First-principles data

formula	symmetry	functional	result
WNi12In3	P4/mmm, no. 123	DFT-r2SCAN	field gradient Vzz (W) 3.83 ×10²¹ V/m²; field gradient's asymmetry (W) 0.00
Na2AgRhF8	Cmmm, no. 65	DFT-r2SCAN	field gradient Vzz (Rh) -20.8 ×10²¹ V/m²; field gradient's asymmetry (Rh) 0.24
CsSrPuBr6	P-31c, no. 163	r2SCAN+U	field gradient Vzz (Cs) -1.14 ×10²¹ V/m²; field gradient's asymmetry (Cs) 0.41; quadrupole coupling size (Cs) 0.095 MHz; highest NQR line (Cs) 0.020 MHz; field gradient Vzz (Sr) 1.03 ×10²¹ V/m²; field gradient's asymmetry (Sr) 0.38
ThPo2I2	C2/m, no. 12	r2SCAN+rVV10	field gradient Vzz (Th) -2.43 ×10²¹ V/m²; field gradient's asymmetry (Th) 1; quadrupole coupling size (Th) 183 MHz; highest NQR line (Th) 48.5 MHz; field gradient Vzz (I) -15.6 ×10²¹ V/m²; field gradient's asymmetry (I) 0.93
Ni3Sb	Pm-3m, no. 221	DFT-r2SCAN	field gradient Vzz (Ni) -5.64 ×10²¹ V/m²; field gradient's asymmetry (Ni) 0.00; quadrupole coupling size (Ni) 22.1 MHz; highest NQR line (Ni) 11.1 MHz; field gradient Vzz (Sb) 0.00 ×10²¹ V/m²
BaPtIn2	Cmcm	DFT-r2SCAN	field gradient Vzz (Ba) 11.6 ×10²¹ V/m²; field gradient's asymmetry (Ba) 0.73; quadrupole coupling size (Ba) 66.2 MHz; highest NQR line (Ba) 35.9 MHz; field gradient Vzz (In) 9.12 ×10²¹ V/m²; field gradient's asymmetry (In) 0.14
BaCoTeO6	C2, no. 5	r2SCAN+U	field gradient Vzz (Ba) -15.9 ×10²¹ V/m²; field gradient's asymmetry (Ba) 0.04; quadrupole coupling size (Ba) 90.5 MHz; highest NQR line (Ba) 45.2 MHz; field gradient Vzz (Co) -13.7 ×10²¹ V/m²; field gradient's asymmetry (Co) 0.49
Ta2PtS5	Cmcm, no. 63	r2SCAN+rVV10	field gradient Vzz (Ta) 4.63 ×10²¹ V/m²; field gradient's asymmetry (Ta) 0.65; quadrupole coupling size (Ta) 355 MHz; highest NQR line (Ta) 72.7 MHz
TaMoB3	Cmcm, no. 63	DFT-r2SCAN	field gradient Vzz (Ta) 8.58 ×10²¹ V/m²; field gradient's asymmetry (Ta) 0.01; quadrupole coupling size (Ta) 658 MHz; highest NQR line (Ta) 141 MHz; field gradient Vzz (Mo) 3.90 ×10²¹ V/m²; field gradient's asymmetry (Mo) 0.67
Y12Ru6Bi	Im-3, no. 204	DFT-r2SCAN	field gradient Vzz (Bi) 0.00 ×10²¹ V/m²
ZnSiTeO6	P-31c, no. 163	DFT-r2SCAN	field gradient Vzz (Zn) -0.75 ×10²¹ V/m²; field gradient's asymmetry (Zn) 0.00; quadrupole coupling size (Zn) 2.22 MHz; highest NQR line (Zn) 0.666 MHz; field gradient Vzz (Si) 0.59 ×10²¹ V/m²; field gradient's asymmetry (Si) 0.00
Rb2TiTeSeS	C2/m, no. 12	r2SCAN+rVV10	field gradient Vzz (Ti) 4.60 ×10²¹ V/m²; field gradient's asymmetry (Ti) 0.67; quadrupole coupling size (Ti) 27.5 MHz; highest NQR line (Ti) 5.61 MHz; field gradient Vzz (Te) -6.13 ×10²¹ V/m²; field gradient's asymmetry (Te) 0.78
BaAg2SiSe2S2	C2, no. 5	r2SCAN+rVV10	field gradient Vzz (Si) 0.98 ×10²¹ V/m²; field gradient's asymmetry (Si) 0.40; field gradient Vzz (Se) 22.0 ×10²¹ V/m²; field gradient's asymmetry (Se) 0.85; field gradient Vzz (S) 9.49 ×10²¹ V/m²; field gradient's asymmetry (S) 0.81
RbKThBr6	P-31c, no. 163	r2SCAN+rVV10	field gradient Vzz (Rb) 1.63 ×10²¹ V/m²; field gradient's asymmetry (Rb) 0.00; quadrupole coupling size (Rb) 5.25 MHz; highest NQR line (Rb) 2.63 MHz; field gradient Vzz (K) 0.62 ×10²¹ V/m²; field gradient's asymmetry (K) 0.00
Ba3Mg4In2	C2/m, no. 12	DFT-r2SCAN	field gradient Vzz (In) 9.84 ×10²¹ V/m²; field gradient's asymmetry (In) 0.44; quadrupole coupling size (In) 184 MHz; highest NQR line (In) 30.1 MHz
RhSbS	P213, no. 198	DFT-r2SCAN	field gradient Vzz (Rh) -2.85 ×10²¹ V/m²; field gradient's asymmetry (Rh) 0.00; field gradient Vzz (Sb) 39.4 ×10²¹ V/m²; field gradient's asymmetry (Sb) 0.00; quadrupole coupling size (Sb) 517 MHz; highest NQR line (Sb) 155 MHz
PdAgSb4	P21/c	DFT-r2SCAN	field gradient Vzz (Pd) -1.81 ×10²¹ V/m²; field gradient's asymmetry (Pd) 0.16; quadrupole coupling size (Pd) 28.9 MHz; highest NQR line (Pd) 8.61 MHz; field gradient Vzz (Ag) 0.62 ×10²¹ V/m²; field gradient's asymmetry (Ag) 0.16
Y3SbAs2	Immm, no. 71	r2SCAN+rVV10	field gradient Vzz (Sb) -2.70 ×10²¹ V/m²; field gradient's asymmetry (Sb) 0.39; quadrupole coupling size (Sb) 35.5 MHz; highest NQR line (Sb) 10.4 MHz; field gradient Vzz (As) 1.69 ×10²¹ V/m²; field gradient's asymmetry (As) 0.24
NiNb4Se8	P63/mmc	DFT-r2SCAN	field gradient Vzz (Ni) -0.11 ×10²¹ V/m²; field gradient's asymmetry (Ni) 0.00; quadrupole coupling size (Ni) 0.425 MHz; highest NQR line (Ni) 0.212 MHz
Cu6WSiS8	P63mc, no. 186	DFT-r2SCAN	field gradient Vzz (W) 2.50 ×10²¹ V/m²; field gradient's asymmetry (W) 0.00; field gradient Vzz (Si) -0.133 ×10²¹ V/m²; field gradient's asymmetry (Si) 0.00
AuSbO4	Cc	DFT-r2SCAN	field gradient Vzz (Sb) -19.6 ×10²¹ V/m²; field gradient's asymmetry (Sb) 0.74; quadrupole coupling size (Sb) 257 MHz; highest NQR line (Sb) 71.0 MHz
Y6SeO12	R-3, no. 148	DFT-r2SCAN	field gradient Vzz (Y) -14.6 ×10²¹ V/m²; field gradient's asymmetry (Y) 0.36; field gradient Vzz (Se) 0.065 ×10²¹ V/m²; field gradient's asymmetry (Se) 0.00
BaOs2O6	P-31m	DFT-r2SCAN	field gradient Vzz (Ba) -8.62 ×10²¹ V/m²; field gradient's asymmetry (Ba) 0.00; quadrupole coupling size (Ba) 49.2 MHz; highest NQR line (Ba) 24.6 MHz; field gradient Vzz (O) 4.75 ×10²¹ V/m²; field gradient's asymmetry (O) 0.63
AgVSe2	Pbcm, no. 57	DFT-r2SCAN	field gradient Vzz (Se) 7.80 ×10²¹ V/m²; field gradient's asymmetry (Se) 0.28